formula	space group	system	theory	result
W₃CrO₁₂	Cm	(001) plane strained biaxially by +3%, remaining dimensions unchanged	r²SCAN	calculated minimum direct band gap 1.526 eV
Mg₃Se₂S	Cc	CB electrons	HSE06+SOC	Seebeck coefficient α for a doping density of 1e+18/cm³ at 900 K -453 uV/K; Seebeck coefficient α for a doping density of 1e+19/cm³ at 900 K -261 uV/K; Seebeck coefficient α for a doping density of 1e+20/cm³ at 900 K -118 uV/K